{"compound": "Ba3IrN3", "space_group": "P63/m", "method": "DFT-r2SCAN", "cell volume V [Å³]": 319.5, "number of formula units Z": 2}
{"compound": "spinel Sn3N4", "space_group": "Fd-3m", "method": "r2SCAN+D3", "cell volume V (Z = 8) [Å³]": 731.4, "volume per atom [Å³]": 13.06}
{"compound": "Y4AsN3", "space_group": "Pm-3m", "method": "DFT-HSE06", "cell volume V (8 atoms) [Å³]": 139.0}
{"compound": "Ag2Sb", "space_group": "Fm-3m", "method": "MACE-MPA-0 (machine-learned potential)", "cell volume V (Z = 4) [Å³]": 286.0}
{"compound": "WV3C4", "space_group": "Pmm2", "method": "DFT-PBEsol", "cell volume V [Å³]": 74.81, "number of formula units Z": 1}
{"compound": "SrCa2LaAg4", "space_group": "R-3m", "method": "DFT-r2SCAN", "cell volume V (hexagonal axes, 24 atoms) [Å³]": 644.6}
{"compound": "YScPt", "space_group": "Pnma", "method": "DFT-r2SCAN", "cell volume V [Å³]": 270.1, "number of atoms in the cell": 12}
{"compound": "BaSiSe3", "space_group": "C2/m", "method": "PET-MAD-S 1.6 (machine-learned potential)", "cell volume V (20 atoms) [Å³]": 583.9}
{"compound": "orthorhombic ScRuSi", "method": "DFT-r2SCAN", "cell volume V [Å³]": 191.4, "number of atoms in the cell": 12, "volume per atom [Å³]": 15.95}
{"compound": "CoMnO2", "space_group": "R-3m", "method": "DFT-PBE", "cell volume V (hexagonal axes, 12 atoms) [Å³]": 122.5}
{"compound": "Ta4W", "space_group": "R-3m", "method": "MACE-MPA-0 (machine-learned potential)", "cell volume V (hexagonal axes, 15 atoms) [Å³]": 266.0}
{"compound": "C6H2F4", "space_group": "P21/c", "method": "vdW-DF3-opt2", "cell volume V [Å³]": 259.2, "number of formula units Z": 2}
{"compound": "PtPdSi", "space_group": "F-43m", "method": "DFT (LDA)", "cell volume V [Å³]": 179.4, "number of atoms in the cell": 12}
{"compound": "fergusonite LaNbO4", "space_group": "C2/c", "method": "DFT-r2SCAN", "cell volume V [Å³]": 335.7, "number of atoms in the cell": 24, "volume per atom [Å³]": 13.99}
{"compound": "Pb3Si3N8", "space_group": "P-6", "method": "DFT-PBEsol", "cell volume V [Å³]": 192.0, "number of formula units Z": 1, "volume per atom [Å³]": 13.71}
{"compound": "Fr3Mg2F7", "space_group": "I4/mmm", "method": "DFT-r2SCAN", "cell volume V (Z = 2) [Å³]": 428.4}